DFT (r2SCAN) predicts that Mg4AuIn in Pmmm has an elastic constant (C11) of 43.4 GPa, an elastic constant (C12) of 21.1 GPa, an elastic constant (C13) of 39.0 GPa, an elastic constant (C22) of 122 GPa, an elastic constant (C23) of 27.2 GPa and an elastic constant (C33) of 108 GPa.

DFT (r2SCAN) gives Sc6C2NS3 in C2/m an elastic constant (C11) of 274 GPa, an elastic constant (C12) of 75.2 GPa, an elastic constant (C13) of 69.6 GPa, an elastic constant (C22) of 275 GPa, an elastic constant (C23) of 70.0 GPa and an elastic constant (C33) of 266 GPa.

DFT (r2SCAN) predicts that Mn₂CuGe₂ in No. 51 has an elastic constant (C44) of 51.0 GPa, an elastic constant (C55) of 43.4 GPa and an elastic constant (C66) of 65.6 GPa.

DFT (r2SCAN) predicts that Zr2ZnAl2 in C2/m has an elastic constant (C11) of 231 GPa, an elastic constant (C12) of 79.7 GPa, an elastic constant (C13) of 36.8 GPa, an elastic constant (C22) of 160 GPa, an elastic constant (C23) of 101 GPa and an elastic constant (C33) of 195 GPa.

DFT (r2SCAN) predicts that BaBe2Si2O7 in Pmn21 has an elastic constant (C44) of 65.0 GPa, an elastic constant (C55) of 71.0 GPa and an elastic constant (C66) of 66.7 GPa.

DFT (r2SCAN) gives ScHfCu₂ in No. 123 an elastic constant (C11) of 153 GPa, an elastic constant (C12) of 93.9 GPa, an elastic constant (C13) of 81.4 GPa, an elastic constant (C33) of 172 GPa, an elastic constant (C44) of 49.0 GPa and an elastic constant (C66) of 59.7 GPa.

DFT (r2SCAN) gives Ca2PtSn3 in Cm an elastic constant (C46) of -3.5 GPa.

r2SCAN+rVV10 predicts that PbS₂O₃ in No. 61 has an elastic constant (C44) of 11.4 GPa, an elastic constant (C55) of 13.7 GPa and an elastic constant (C66) of 18.5 GPa.

DFT (r2SCAN) predicts that La₂Ni₃AuGa₄ in No. 115 has an elastic constant (C11) of 156 GPa, an elastic constant (C12) of 55.8 GPa, an elastic constant (C13) of 101 GPa, an elastic constant (C33) of 132 GPa, an elastic constant (C44) of 39.3 GPa and an elastic constant (C66) of 4.4 GPa.

r2SCAN+U gives CaNiP₄O₁₂ in No. 15 an elastic constant (C44) of 57.8 GPa, an elastic constant (C55) of 33.2 GPa, an elastic constant (C66) of 31.0 GPa, an elastic constant (C15) of 8.1 GPa, an elastic constant (C25) of -8.6 GPa and an elastic constant (C35) of -8.0 GPa.

DFT (r2SCAN) gives TbNiGa₄ in No. 63 an elastic constant (C44) of 44.2 GPa, an elastic constant (C55) of 71.3 GPa and an elastic constant (C66) of 51.9 GPa.

DFT (r2SCAN) predicts that Pd₄CuSb in No. 65 has an elastic constant (C11) of 237 GPa, an elastic constant (C12) of 154 GPa, an elastic constant (C13) of 82.3 GPa, an elastic constant (C22) of 179 GPa, an elastic constant (C23) of 154 GPa and an elastic constant (C33) of 240 GPa.

DFT (r2SCAN) predicts that Nd2(HPO3)3·H2O in P21/c has an elastic constant (C44) of 32.3 GPa, an elastic constant (C55) of 32.6 GPa, an elastic constant (C66) of 25.7 GPa, an elastic constant (C15) of 5.2 GPa, an elastic constant (C25) of -6.0 GPa and an elastic constant (C35) of -0.1 GPa.

r2SCAN+U predicts that CoMn2Ti3(PO4)6 in P1 has an elastic constant (C11) of 197 GPa, an elastic constant (C12) of 91.7 GPa, an elastic constant (C13) of 91.0 GPa, an elastic constant (C22) of 207 GPa, an elastic constant (C23) of 92.4 GPa and an elastic constant (C33) of 209 GPa.

DFT (r2SCAN) predicts that Al(TeO₃)F in No. 14 has an elastic constant (C44) of 68.6 GPa, an elastic constant (C55) of 71.5 GPa, an elastic constant (C66) of 48.4 GPa, an elastic constant (C15) of -2.4 GPa, an elastic constant (C25) of 12.9 GPa and an elastic constant (C35) of 1.9 GPa.

r2SCAN+rVV10 predicts that BaLa₅Sb₆ in No. 12 has an elastic constant (C44) of 38.8 GPa, an elastic constant (C55) of 38.4 GPa, an elastic constant (C66) of 26.1 GPa, an elastic constant (C15) of -17.7 GPa, an elastic constant (C25) of 18.2 GPa and an elastic constant (C35) of 0.1 GPa.

DFT (r2SCAN) predicts that Ca₃Ni₄Ge₄ in No. 217 has an elastic constant (C11) of 160 GPa, an elastic constant (C12) of 63.4 GPa and an elastic constant (C44) of 41.2 GPa.

DFT (r2SCAN) predicts that Ir₂ZrGa in No. 139 has an elastic constant (C11) of 291 GPa, an elastic constant (C12) of 204 GPa, an elastic constant (C13) of 178 GPa, an elastic constant (C33) of 338 GPa, an elastic constant (C44) of 96.5 GPa and an elastic constant (C66) of 157 GPa.

r2SCAN+rVV10 and r2SCAN predicts that Ba2YGaTe5 in Cmc21 has an elastic constant (C44) of 11.1 GPa, an elastic constant (C55) of 31.7 GPa and an elastic constant (C66) of 20.4 GPa.

DFT (r2SCAN) gives γ-yttrium pyrosilicate in No. 14 an elastic constant (C11) of 189 GPa, an elastic constant (C12) of 114 GPa, an elastic constant (C13) of 104 GPa, an elastic constant (C22) of 268 GPa, an elastic constant (C23) of 94.4 GPa and an elastic constant (C33) of 218 GPa.

DFT (r2SCAN) predicts that Ag₂SiP₂ in No. 122 has an elastic constant (C11) of 165 GPa, an elastic constant (C12) of 45.3 GPa, an elastic constant (C13) of 72.2 GPa, an elastic constant (C33) of 142 GPa, an elastic constant (C44) of 46.1 GPa and an elastic constant (C66) of 26.5 GPa.

DFT (r2SCAN) gives LaMgPt2Ga in I-4m2 an elastic constant (C11) of 131 GPa, an elastic constant (C12) of 90.4 GPa, an elastic constant (C13) of 94.5 GPa, an elastic constant (C33) of 153 GPa, an elastic constant (C44) of 25.1 GPa and an elastic constant (C66) of 18.2 GPa.

DFT (r2SCAN) predicts that ErRhGa in No. 62 has an elastic constant (C44) of 59.6 GPa, an elastic constant (C55) of 35.7 GPa and an elastic constant (C66) of 16.5 GPa.

DFT (r2SCAN) predicts that La₄Pt₂Ag₅ in No. 10 has an elastic constant (C46) of 2.1 GPa.